crystal, space group, theory, HSE06+SOC band gap [eV], "E_inv (HSE06, negative for inverted bands) [eV]", "topological bandgap E_g,topo (HSE06) [eV]"
Bi2Te3, No. 194, HSE06 with spin-orbit coupling, 0.36, -0.75, 0.36